First-principles data

Compound & Space group & Theory & Square root of the Fermi-surface average of v_F² [10⁵ m/s] & Plasma frequency along the a axis [eV] & Intraband plasma frequency for b-axis polarisation [eV] & c-axis plasma energy ħω_p [eV] \\
\hline
AgZn$_{3}$ & P-6m2 & r2SCAN & 12.41 & 7.79 & 7.79 & 8.30 \\
CaHf$_{3}$N$_{4}$ & P6$_{3}$/mmc & r2SCAN & 7.00 & 4.99 & 4.99 & 3.79 \\
RaGaSi5 & Pnma & r2SCAN & 8.95 & 0.90 & 5.79 & 1.29 \\
RuSi$_{2}$ & C2/m & r2SCAN & 2.52 & 1.29 & 1.27 & 1.85 \\
YVGe$_{3}$ & P6$_{3}$/mmc & r2SCAN & 1.94 & 1.00 & 1.00 & 0.62 \\
Ba$_{2}$Ag$_{3}$Hg$_{2}$ & Cmcm & r2SCAN & 4.79 & 3.13 & 2.70 & 3.73 \\